DFT results

crystal, method, remark, electron barrier [eV], hole barrier [eV]
P-6m2 WN(10-12) on I-42d CuBS2(110), r2SCAN+rVV10 with HSE06 band edges, this method failed a lab check: a barrier's change between two metals on one substrate, 1.24, 1.50